Task: estimate the r²SCAN result for Lu3O7Ta (No. 2).
Answer: electron occupation of the 5d subshell per lutetium atom 1.2, Lu 5d-band center vs. VBM (occupied states) -2.89 eV, electron occupation of the 4f subshell per lutetium atom 14, Lu 4f-band center vs. VBM (occupied states) -1.92 eV, electron occupation of the 5d subshell per tantalum atom 2.3 and Ta 5d-band center vs. VBM (occupied states) -4.28 eV

Task: estimate the r²SCAN+U result for Ba2CrHfO6 (No. 139).
Answer: energy above the hull (EAH) 56 meV/atom, ρ_calc 7.56 g cm⁻³ and formation energy per atom including spin-orbit coupling -3.145 eV per atom

Task: estimate the HSE06 result for LiBr·2H2O (No. 14).
Answer: calculated E_g (direct) 5.74 eV and calculated energy gap including spin-orbit interaction 5.65 eV

Q: What does r²SCAN+U give for FeO8PuSc2 (No. 65)?
A: The separation of the two highest valence bands in the VBM spin channel is 0.01 eV.

Task: estimate the r²SCAN+rVV10 result for CdCs2P2Rb2 (No. 166).
Answer: energy separation ΔE to the next valence band 0.16 eV

Task: estimate the HSE06 result for Ca5Ni4O24V6 (No. 98) (remark: the magnetic order is undecided).
Answer: highest magnetic moment on any atom 1.71 Bohr magnetons, net magnetization 0.00 T and energy by which FM order is favored over the best competing order -1 meV per magnetic atom

Task: estimate the r²SCAN with spin–orbit coupling result for p-type conduction in LAMOX (No. 1).
Answer: Seebeck coefficient at 600 K and a carrier concentration of 1e+18 cm⁻³ 728 uV/K, Seebeck coefficient at 600 K and a carrier concentration of 1e+19 cm⁻³ 530 uV/K, Seebeck coefficient at 600 K and a carrier concentration of 1e+20 cm⁻³ 331 uV/K and Seebeck coefficient at 600 K and a carrier concentration of 1e+21 cm⁻³ 128 uV/K

Task: estimate the CHGNet 0.3.0 (machine-learned potential) result for As2Ga5N3 (No. 160) (+1% biaxial strain in the (10-10) plane).
Answer: min. optical phonon freq. at Γ (imag. as negative) 32.00 cm⁻¹

Q: What does HSE12 give for a (110) surface slab of BiCaPd (about 7 Å thick) (remark: doubtful)?
A: The DOS near E_F (about ±0.2 eV) is 0.521 states/eV per atom.

Task: estimate the r²SCAN with spin–orbit coupling result for electrons in r-BN (R3m).
Answer: Seebeck coefficient at 300 K and a carrier concentration of 1e+18 cm⁻³ -556 uV/K, Seebeck coefficient at 300 K and a carrier concentration of 1e+19 cm⁻³ -359 uV/K, Seebeck coefficient at 300 K and a carrier concentration of 1e+20 cm⁻³ -174 uV/K and Seebeck coefficient at 300 K and a carrier concentration of 1e+21 cm⁻³ -51 uV/K

Task: estimate the r²SCAN result for In9Mg2Sr3 (No. 71).
Answer: In–In nearest-neighbor distance 2.92 Å, minimum Mg–In interatomic distance 2.98 Å and minimum Sr–In interatomic distance 3.48 Å

Task: estimate the r²SCAN result for Gd2O4Zn (No. 12).
Answer: rms displacement of Gd along the a axis at 298 K 0.074 Å, u_rms(Gd) along b at 298 K 0.066 Å, root-mean-square displacement of gadolinium along the c axis at 298 K 0.072 Å, rms displacement of Zn along the a axis at 298 K 0.083 Å, u_rms(Zn) along b at 298 K 0.171 Å and root-mean-square displacement of zinc along the c axis at 298 K 0.083 Å

Q: What does r²SCAN+rVV10 with HSE06 band edges give for R-3m Ti8C5(0001) on R-3m B6P(0001) (remark: this method failed a lab check: a barrier's change between two metals on one substrate)?
A: The Schottky barrier to the conduction band is 0.914 eV and the Schottky barrier to the valence band is 2.29 eV.

Q: What does r²SCAN give for Cr3MgPd12 (No. 123)?
A: The electron occupation of the 3d subshell per chromium atom is 4.8, the centroid of the occupied Cr 3d PDOS (E_F = 0) is -1.83 eV, the electron occupation of the 4d subshell per palladium atom is 9.4 and the centroid of the occupied Pd 4d PDOS (E_F = 0) is -2.75 eV.

Task: estimate the r²SCAN+rVV10 result for AlAsSZn (No. 31).
Answer: mean atomic volume 21 Å3/atom

Q: What does r²SCAN+rVV10 with HSE06 band edges give for a BiI3/GeSe van der Waals heterostructure (remark: this method failed a lab check: barrier for holes)?
A: The hole barrier from GeSe into BiI3 is 1.789 eV.

Task: estimate the vdW-DF-C09 result for ordered Mg0.5Cd0.25Zn0.25Se0.75S0.25 (No. 8).
Answer: electron effective mass 0.15 m_0

Q: What does r²SCAN give for AgAl3Zr2 (No. 166)?
A: The local magnetic moment on Zr is 0.50 Bohr magnetons.

Q: What does r²SCAN+rVV10 give for a-In0.69Zn0.31O1.34 (remark: a learned potential made the glass; this method failed its lab check; its conductivities tend to be low)?
A: The κ_AF at 600 K is 0.923 W/m·K.

Q: What does r²SCAN give for N4Si2Ti (No. 11)?
A: The ρ_calc is 3.30 g cm⁻³, the decomposition energy (negative if stable) is 123 meV/atom and the E_coh is 6.04 eV per atom.

Q: What does r²SCAN with spin–orbit coupling give for BiSe2 (C2/m) (remark: The undoped crystal's own electrons and holes change the coefficient by 10 μV/K or more up to 10¹⁸ per cm³ at 600 K and up to 10¹⁹ at 900 K, and the second set's often at heavier doping and lower temperature too. Those values hang on the gap, and on giving electrons and holes the same relaxation time. r2SCAN usually makes a gap too narrow. HSE06 gives these bands a gap of 0.70 eV)?
A: The thermopower of the undoped material at 300 K assuming DOS-proportional scattering is -621 uV/K, the thermopower of the undoped material at 600 K assuming DOS-proportional scattering is -287 uV/K and the thermopower of the undoped material at 900 K assuming DOS-proportional scattering is -157 uV/K.

Q: What does r²SCAN give for Eu4O19Re6 (No. 197)?
A: The local magnetic moment on Eu is 6.34 Bohr magnetons.

Task: estimate the r²SCAN result for AgInSn (No. 1).
Answer: imaginary part of the interband dielectric function at 0.5 eV 111, imaginary part of the interband dielectric function at 0.75 eV 88, imaginary part of the interband dielectric function at 1 eV 65, imaginary part of the interband dielectric function at 1.25 eV 50, imaginary part of the interband dielectric function at 1.5 eV 46 and imaginary part of the interband dielectric function at 2 eV 26

Task: estimate the r²SCAN+rVV10 result for AuCuGa2Te4 (No. 121).
Answer: dip position in the reflection spectrum 630 nm and reflectivity at the dip 31 %

Task: estimate the HSE06 with spin–orbit coupling result for holes in K3Na(SO4)2 (P-3m1) (remark: The holes are so heavy that they may hop rather than move in bands, which the calculation assumes).
Answer: Seebeck coefficient at 600 K and a carrier concentration of 1e+18 cm⁻³ 858 uV/K, Seebeck coefficient at 600 K and a carrier concentration of 1e+19 cm⁻³ 660 uV/K, Seebeck coefficient at 600 K and a carrier concentration of 1e+20 cm⁻³ 461 uV/K and Seebeck coefficient at 600 K and a carrier concentration of 1e+21 cm⁻³ 262 uV/K

Q: What does r²SCAN give for Ru2Si3 (Pbcn)?
A: The vibrational free energy F_vib at T = 50 K is 52 meV/atom, the vibrational free energy F_vib at T = 100 K is 50 meV/atom, the vibrational free energy F_vib at T = 200 K is 40 meV/atom, the vibrational free energy F_vib at T = 298 K is 22 meV/atom, the vibrational free energy F_vib at T = 600 K is -75 meV/atom and the vibrational free energy F_vib at T = 1000 K is -261 meV/atom.

Q: What does r²SCAN give for Cr3PdP4 (Pm)?
A: The modulus of rigidity is 71.1 GPa, the modulus of elasticity in tension is 172 GPa, the Poisson's ratio is 0.21, the ρ_calc is 5.73 g cm⁻³, the bulk modulus under hydrostatic loading is 96.4 GPa and the universal elastic anisotropy (A_U) is 0.27.

Q: What does r²SCAN give for Au6Cu2Ge (No. 12)?
A: The Drude plasma energy ħΩ_p is 6.27 eV, the RMS Fermi velocity is 8.93 ×10⁵ m/s, the ρ_0λ product is 11.8 ×10⁻¹⁶ Ω m², the minimum plasma energy ħω_p is 5.91 eV, the largest intraband plasma frequency is 6.64 eV and the best-axis ρλ is 11.2 ×10⁻¹⁶ Ω m².

Task: estimate the HSE06 result for AsIn4N2P (No. 156).
Answer: DOS near E_F (about ±0.2 eV) 0.064 states/eV per atom

Task: estimate the r²SCAN result for Ag3Zn (No. 12).
Answer: zz component of the Zn electric-field-gradient tensor in its principal axis system -1.36 ×10²¹ V/m², quadrupole asymmetry parameter for zinc 0.15, modulus of the zinc nuclear quadrupole coupling e²Qq/h 4.00 MHz and highest-frequency Zn NQR line 1.19 MHz

Q: What does r²SCAN give for γ-TiCu (P4/nmm)?
A: The real part of the dielectric constant at a wavelength of 633 nm is 2.8 and the dielectric loss factor ε″ at 633 nm wavelength is 32.

Q: What does r²SCAN+rVV10 give for Ba2Mg3Bi4 (Cmce)?
A: The zz component of the Ba electric-field-gradient tensor in its principal axis system is 1.08 ×10²¹ V/m², the quadrupole asymmetry parameter for barium is 0.80, the modulus of the barium nuclear quadrupole coupling e²Qq/h is 6.16 MHz and the highest-frequency Ba NQR line is 3.39 MHz.